First-principles data

Calculations on rhombohedral Sb [R-3m] with GGA-PBE yield a cell volume (hexagonal axes) of 191.6 Å³ and a number of atoms in the cell of 6.

Calculations on Ba2CuO2Cl [R-3m] with r2SCAN+rVV10 yield a cell volume V (hexagonal axes, 18 atoms) of 443.0 Å³.

With HSE06 hybrid DFT, we obtain for beta-tantalum oxide nitride a volume of the conventional unit cell (Z = 4) of 127.2 Å³.

Calculations on ScBC [Cmcm, No. 63] with r2SCAN meta-GGA yield a volume of the conventional unit cell (12 atoms) of 129.5 Å³.

With r2SCAN meta-GGA, we obtain for Rb2PtI6 (rubidium hexaiodoplatinate(IV)) [Fm-3m, No. 225] a unit-cell volume of 1472 Å³, a number of atoms in the cell of 36 and a volume per atom of 40.88 Å³.

With DFT-LDA, we obtain for In3GaN4 [P3m1, No. 156] a volume of the conventional unit cell of 114.0 Å³ and a number of formula units Z of 1.

Calculations on In2SeS [P-6m2, No. 187] with PET-OMat-S+D3(BJ) (machine-learned potential) yield a cell volume of 222.3 Å³ and a number of formula units Z of 2.

With r2SCAN meta-GGA, we obtain for SiPN3 [Pna2_1, No. 33] a cell volume (20 atoms) of 224.4 Å³.

Calculations on C12H12CoN2O6V2 [P-1] with r2SCAN+rVV10 yield a volume of the conventional unit cell (70 atoms) of 723.1 Å³.

With HSE06 hybrid DFT, we obtain for CaPtO3 [Cmcm, No. 63] a conventional cell volume (20 atoms) of 227.0 Å³.

With r2SCAN meta-GGA, we obtain for K2Li2ThS4 [C2/m, No. 12] a cell volume V (18 atoms) of 438.4 Å³ and a volume per atom of 24.36 Å³.

With r2SCAN meta-GGA, we obtain for SrCaO2 [R-3m, No. 166] a unit-cell volume (hexagonal axes) of 185.0 Å³ and a number of formula units Z of 3.